First-principles data

Formula	Space group	Case	Theory	Remark	Result
Sr2Al2Ge2P	No. 12	-	r2SCAN	-	N(E_F) 0.36 per eV per atom
yellow-phase CsSnI3	-	-	r2SCAN	-	E_f -1.07 eV atom⁻¹
NaW2O2F9	No. 13	-	r2SCAN+rVV10	-	⟨V_Bader⟩(Na) 8.2 Å3; ⟨V_Bader⟩(W) 8.8 Å3; ⟨V_Bader⟩(O) 16.6 Å3; ⟨V_Bader⟩(F) 15.9 Å3
Y2Ti3O9	No. 62	substitutional zinc impurity at the yttrium site (Zn_Y)	r2SCAN, against HSE06's band edges	-	position of the defect's donor level below E_CBM 3.08 eV; deepest defect transition level, from the nearer of the VBM and CBM 0.80 eV; Zn acceptor level above the valence band maximum 0.80 eV
CoRhMnSn	No. 225	randomly mixed alloy	r2SCAN	-	V/N 14.4 Å³ per atom
CaSc2Ga3	No. 123	-	r2SCAN	-	real part of the dielectric constant at a wavelength of 633 nm 1.2; imaginary part of the dielectric function at 633 nm 23
Sc0.5Ca0.5S	No. 225	randomly mixed alloy	r2SCAN	-	ΔH_mix 51.8 meV/atom; mixing enthalpy interaction parameter 0.414 eV per shared site; crystal density 3.09 g/cc; V/V_Vegard − 1 -1.0 %
Rb2TbDyS4	No. 10	-	r2SCAN+rVV10	-	shortest Dy–S bond length 2.76 angstrom; shortest Tb–S bond length 2.77 angstrom; shortest Rb–S bond length 3.29 angstrom
CuCrTeO6	No. 102	-	r2SCAN	-	F_vib(50 K) 72 meV/atom; F_vib(100 K) 71 meV/atom; F_vib(200 K) 64 meV/atom; F_vib(298 K) 51 meV/atom; F_vib(600 K) -26 meV/atom; F_vib(1000 K) -183 meV/atom
Sc2W3O12	No. 13	-	r2SCAN	-	Bader partial charge averaged over Sc sites 2.18 e; Bader partial charge averaged over W sites 3.11 e; Bader partial charge averaged over O sites -1.14 e
GaTeSe2	No. 1	-	r2SCAN+rVV10 shifted to the HSE06 gap	-	static refractive index n(0) 3.17; ε_inf 10.1; n(589 nm) 3.71; optical anisotropy Δn in the long-wavelength limit 0.464; birefringence at a wavelength of 589 nm 0.798; photon energy at which the direct absorption coefficient reaches 1 μm⁻¹ 1.36 eV
Bi6PuO12	P-1	-	r2SCAN+U	-	E_f -1.65 eV atom⁻¹
In3GaPSb3	No. 6	under +1.5% shear between [001] and [010]	PBEsol	-	calculated electronic band gap 0.00 eV
ordered ZnSe0.5S0.5	No. 156	substitutional gadolinium impurity at the zinc site (Gd_Zn), 1a (0, 0, 0)	r2SCAN with HSE06 band edges	4f levels left out	charge-state transition level (0/1+) referenced to the VBM 2.63 eV; charge-state transition level (0/1+) under the CBM 0.03 eV
VMoRhIr	No. 47	-	r2SCAN	-	shortest Mo–Ir bond length 2.70 angstrom; shortest V–Rh bond length 2.70 angstrom
BaMg2Si2O7	No. 15	CB electrons	r2SCAN+SOC	-	thermopower at 900 K for a doping level of 1e+18 cm⁻³ -530 uV/K; thermopower at 900 K for a doping level of 1e+19 cm⁻³ -334 uV/K; thermopower at 900 K for a doping level of 1e+20 cm⁻³ -152 uV/K